Q: What does r2SCAN give for F8H2Na2Pt [C2/m]?
A: The V/N is 11.4 Å^3/atom.

Q: What does r²SCAN+rVV10 with HSE06 band edges give for S on the Cd site (S_Cd) in hexagonal cadmium sulfide (in the growth that favours it most)?
A: The charge-state +3 formation energy (E_F at the VB maximum) is 1.58 eV, the charge-state +2 formation energy (E_F at the VB maximum) is 1.27 eV, the charge-state +1 formation energy (E_F at the VB maximum) is 1.38 eV, the charge-state 0 formation energy (E_F at the VB maximum) is 2.06 eV, the charge-state -1 formation energy (E_F at the VB maximum) is 3.88 eV and the charge-state -2 formation energy (E_F at the VB maximum) is 5.74 eV.

Q: What does r2SCAN give for BaO6SbTe [P312]?
A: The Fermi-level density of states is 0.32 per eV per atom.

Q: What does PET-OMAD-S (machine-learned potential) give for CLiNS [R3m]?
A: The V/N is 20.2 Å^3/atom.

Task: estimate the r²SCAN+rVV10 result for a stack of two LaI3 monolayers (remark: this method failed a lab check: normal stiffness).
Answer: normal stiffness K_n 34.9 GPa/nm

Task: estimate the r²SCAN+rVV10 result for GeSe4Y2 [Fd-3m].
Answer: average on-site IFC (Y) 117 N/m, average on-site IFC (Ge) 81 N/m and average on-site IFC (Se) 84 N/m

Q: What does r²SCAN+SOC give for p-type conduction in CaO5Te2 [P21/c] (remark: The holes are so heavy that they may hop rather than move in bands, which the calculation assumes)?
A: The Seebeck coefficient (1e+18 cm⁻³ doping, 300 K) is 677 uV/K, the Seebeck coefficient (1e+19 cm⁻³ doping, 300 K) is 478 uV/K and the Seebeck coefficient (1e+20 cm⁻³ doping, 300 K) is 282 uV/K.

Task: estimate the r²SCAN with HSE06 band edges result for Si on P's site in MgP2 [P43212] (site 8b at 0.2 0.72 0.44).
Answer: (+1/0) thermodynamic transition level above the valence band edge 0.41 eV, (+1/0) thermodynamic transition level below the conduction band edge 1.74 eV, (0/-1) thermodynamic transition level above the valence band edge 1.19 eV and (0/-1) thermodynamic transition level below the conduction band edge 0.97 eV

Task: estimate the r2SCAN result for α-N2SZr2.
Answer: conduction-band Fröhlich electron–phonon coupling constant 0.750, E_b (electron polaron) 49 meV, electron polaron mass 0.50 m0, Fröhlich α (holes) 0.772, binding energy of the hole polaron 51 meV and hole-polaron mass m_pol 0.55 m0

Task: estimate the HSE06 result for Eu2Pt2O7 [Fd-3m].
Answer: theoretical energy band gap 2.49 eV

Q: What does MACE-MPA-0 (machine-learned potential) give for YRuO3 [Pnma]?
A: The shear modulus (VRH average) is 49.63 GPa, the Hill-averaged Young's modulus is 137.0 GPa, the VRH Poisson's ratio is 0.381, the longitudinal wave velocity of the polycrystalline aggregate is 6.182 km s⁻¹, the transverse sound velocity v_t of the polycrystalline aggregate is 2.714 km s⁻¹ and the Debye temperature (elastic) is 401.5 K.

Task: estimate the r²SCAN+rVV10 result for C17H16N2 [I41].
Answer: V/N 10.0 Å^3/atom

Q: What does HSE12s give for L12 LaPd3 [Pm-3m]?
A: The theoretical energy band gap is 0.00 eV.
In the lab, it shows a band gap of 0 eV (a metal, no gap).

Task: estimate the r2SCAN result for Zr substituting for Ti (Zr_Ti) in glassy O60Sr20Ti20 (mean over sites, Fermi level at the valence band's top, against ω-Zr and ω-Ti) (remark: the same calculation in HSE06 failed its lab check; a learned potential made the glass).
Answer: formation energy of the defect with charge +1 -0.50 eV, formation energy of the defect with charge 0 -0.32 eV and formation energy of the defect with charge -1 3.11 eV

Task: estimate the BLYP result for Li2GaBS4 [I-4].
Answer: theoretical lowest direct band-gap energy E_dir 3.240 eV

Task: estimate the HSE06 result for rubidium copper scandium bromide (RbCuScBr6) [P1].
Answer: size of the largest magnetic moment inside any copper atomic sphere 0.57 μ_B